When C26H36CoN2O14 in P-1 is calculated with r2SCAN+rVV10, the Co quadrupolar coupling constant C_Q (absolute value) is 114 MHz and the highest pure quadrupole resonance frequency of cobalt is 23.9 MHz. We ran r²SCAN on Y3Ni2B2N3 in I4/mmm and found that its B quadrupolar coupling constant C_Q (absolute value) is 1.47 MHz and its highest pure quadrupole resonance frequency of boron is 0.737 MHz. We ran r2SCAN+U on calcium scandium molybdenum oxide (CaScMo2O8) in I-4 and found that its Sc quadrupolar coupling constant C_Q (absolute value) is 13.3 MHz and its highest pure quadrupole resonance frequency of scandium is 2.86 MHz. We ran r²SCAN on the Ba-Sr-Ga compound BaSr2Ga4 in Immm and found that its Sr quadrupolar coupling constant C_Q (absolute value) is 8.59 MHz and its highest pure quadrupole resonance frequency of strontium is 1.41 MHz. When manganese cobalt arsenide (MnCoAs2) in Pmc2_1 is calculated with r²SCAN, the Co quadrupolar coupling constant C_Q (absolute value) is 18.0 MHz and the highest pure quadrupole resonance frequency of cobalt is 3.45 MHz. We ran r²SCAN on CsGaH4 in P42/nmc and found that its Ga quadrupolar coupling constant C_Q (absolute value) is 0.255 MHz, its highest pure quadrupole resonance frequency of gallium is 0.127 MHz, its EFG tensor eigenvalue V_zz for H is 0.97 ×10²¹ V/m², its EFG asymmetry (H) is 0.00, its H quadrupolar coupling constant C_Q (absolute value) is 0.067 MHz and its highest pure quadrupole resonance frequency of hydrogen is 0.050 MHz. When YMnCoGe2 in I-4m2 is calculated with r²SCAN, the Ge quadrupolar coupling constant C_Q (absolute value) is 36.0 MHz and the highest pure quadrupole resonance frequency of germanium is 5.74 MHz. We ran r2SCAN+U on ilmenite CoTiO3 and found that its Ti quadrupolar coupling constant C_Q (absolute value) is 17.0 MHz, its highest pure quadrupole resonance frequency of titanium is 3.64 MHz, its EFG tensor eigenvalue V_zz for O is -2.73 ×10²¹ V/m², its EFG asymmetry (O) is 0.78, its O quadrupolar coupling constant C_Q (absolute value) is 1.69 MHz and its highest pure quadrupole resonance frequency of oxygen is 0.464 MHz.